formula; symmetry; case; functional; remark; result
lithium silver aluminum selenide (LiAgAl2Se4); I-4; neutral vacancy on the Se sublattice (VSe), 32-atom cell, chemical potentials of the pure elements; hybrid DFT (HSE06); doubtful: it includes the strain energy of another functional's geometry; E_f 3.42 eV
clausthalite (PbSe); -; electron transport; HSE06 with spin–orbit coupling; -; "Seebeck coefficient α for a doping density of 1e+18/cm³ at 600 K -88 μV/K; Seebeck coefficient α for a doping density of 1e+19/cm³ at 600 K -188 μV/K; Seebeck coefficient α for a doping density of 1e+20/cm³ at 600 K -93 μV/K"
Ge2Po3; R-3m; -; DFT (r2SCAN); -; "crystal density 8.59 g/cc; energy relative to the most stable decomposition products 141 meV atom⁻¹; crystal binding energy relative to isolated atoms 2.73 eV atom⁻¹; electronic density of states at the Fermi level N(E_F) 0.60 per eV per atom"
Au2Pb3; P63/mmc; -0.5% biaxial strain in the (0001) plane; DFT (r2SCAN); -; "a-axis length 4.731 Å; length of lattice vector c 13.95 Å; crystal density 12.47 g/cc; mean distance to the closest neighbouring atom 2.934 Å; shortest Au–X distance (X in the first shell) 2.873 Å; longest Au–neighbour distance in the first coordination sphere 3.086 Å"
francium bismuth indium iodide (Fr2BiInI6); Fm-3m; -; r²SCAN+rVV10; -; volume 48.0 Å^3/atom
O1-NiO2; P-3m1; -; r²SCAN+U+rVV10; -; "electron DOS effective mass 2.9 m0; CB effective density of states at 300 K 1.3e+20 cm⁻³; E_CB2 − E_CB1 1.00 eV; valence-band hole effective mass 2.7 m0; m_dh* 12 m0; valence band effective density of states N_v at 300 K 1e+21 cm⁻³"
C13H14N2O3; P21; -; r²SCAN+rVV10; -; "minimum C–H interatomic distance 1.08 Å; minimum C–O interatomic distance 1.20 Å; minimum C–N interatomic distance 1.29 Å; NN C–C separation 1.38 Å"
Ca2AgSn8 intermetallic; P4/mmm; -; DFT (r2SCAN); -; density of states at the Fermi level with spin-orbit coupling 0.46 per eV per atom
potassium iron selenide (KFe2Se3); Cmcm; -; hybrid DFT (HSE06); -; Heyd–Scuseria–Ernzerhof (HSE06) energy gap E_g 1.94 eV
Rb2YBiTe4; P2/m; -; r²SCAN+rVV10 shifted to the HSE06 gap; -; "refractive index n for 589 nm light polarised almost normal to the a–b plane 2.97; n (λ = 589 nm, E at 5° to a) 3.58; refractive index n_b at 589 nm 3.65"
Nb3Pt4Al2 intermetallic; C2/m; -; DFT (r2SCAN); -; "partial DOS of Nb 4d states at E_F per eV and Nb atom 0.63; partial DOS of Pt 5d states at E_F per eV and Pt atom 0.16; partial DOS of Al 3p states at E_F per eV and Al atom 0.14"
TaV2Si6; C222; -; MACE-MPA-0 (machine-learned potential); -; frequency of the lowest Γ-point optical mode (negative values denote imaginary frequencies) 153.0 1/cm